Simulation summary

PbSeBr6 (R-3) / r²SCAN+rVV10 / splitting of the top two valence bands 0.58 eV
trigonal GeSb4S7 (No. 164) / r²SCAN+rVV10 / splitting of the top two valence bands 0.09 eV
Cs2InSb (Amm2) / r²SCAN+rVV10 / splitting of the top two valence bands 0.63 eV
Rb2Zr(IO3)6 (R-3) / r²SCAN / splitting of the top two valence bands 0.16 eV
Cs2Cu2HfTe4 (C222) / r²SCAN+rVV10 / splitting of the top two valence bands 0.31 eV
tetragonal CaLa2Te4 (No. 122) / r²SCAN+rVV10 / splitting of the top two valence bands 0.00 eV
triclinic C10H10Br4Cl2N2O2U (No. 2) / r²SCAN+rVV10 / splitting of the top two valence bands 0.01 eV
silicon clathrate VIII / r²SCAN / splitting of the top two valence bands 0.00 eV
rhombohedral ordered TlIn0.5Ga0.5Cl3 (No. 148) / r²SCAN+rVV10 / splitting of the top two valence bands 1.11 eV
TlSr2AtO6 (R3) / r²SCAN / splitting of the top two valence bands 1.33 eV
orthorhombic Tl4PbI6 (No. 55) / r²SCAN+rVV10 / splitting of the top two valence bands 0.00 eV
monoclinic RbSbSiS4 (No. 11) / r²SCAN+rVV10 / splitting of the top two valence bands 0.20 eV
C10H9BrN4S (P-1) / r²SCAN+rVV10 / splitting of the top two valence bands 0.06 eV
triclinic C28H32B2N8O2S4U (No. 2) / r²SCAN+rVV10 / splitting of the top two valence bands 0.08 eV
triclinic C20H28N6O6 (No. 2) / r²SCAN+rVV10 / splitting of the top two valence bands 0.03 eV
monoclinic Rb3Y2ScO6 (No. 12) / r²SCAN / splitting of the top two valence bands 0.00 eV
triclinic C11H12N2O3S (No. 2) / r²SCAN+rVV10 / splitting of the top two valence bands 0.10 eV
rhombohedral Cs4ZnP2 (No. 166) / r²SCAN+rVV10 / splitting of the top two valence bands 0.21 eV
LiMo2SbO8 (C2/c) / r²SCAN / splitting of the top two valence bands 0.87 eV
monoclinic SrAsH (No. 11) / r²SCAN / splitting of the top two valence bands 0.00 eV
C18H6F10 (P-1) / r²SCAN+rVV10 / splitting of the top two valence bands 0.91 eV
monoclinic C7H4Cl2N4 (No. 14) / r²SCAN+rVV10 / splitting of the top two valence bands 0.00 eV
Tl3Ho2ScSe6 (C2/m) / r²SCAN+rVV10 / splitting of the top two valence bands 0.98 eV
triclinic C10H10FNO3S (No. 2) / r²SCAN+rVV10 / splitting of the top two valence bands 0.08 eV
monoclinic ordered K0.25Na0.75AlGeO4 (No. 4) / r²SCAN / splitting of the top two valence bands 0.00 eV
cubic BiRhS (No. 198) / r²SCAN / splitting of the top two valence bands 0.27 eV
Ca6Mg5Al2Si11O36 (P1) / r²SCAN / splitting of the top two valence bands 0.08 eV
monoclinic ordered LaBr2.5Cl0.5 (No. 6) / r²SCAN+rVV10 / splitting of the top two valence bands 0.01 eV
trigonal BiPoCl (No. 156) / r²SCAN+rVV10 / splitting of the top two valence bands 0.24 eV
trigonal Cs2PbF6 (No. 164) / r²SCAN / splitting of the top two valence bands 0.00 eV
monoclinic C10H12N6O (No. 15) / r²SCAN+rVV10 / splitting of the top two valence bands 0.55 eV
orthorhombic ordered K0.5Li0.5NH2 (No. 62) / r²SCAN+rVV10 / splitting of the top two valence bands 0.00 eV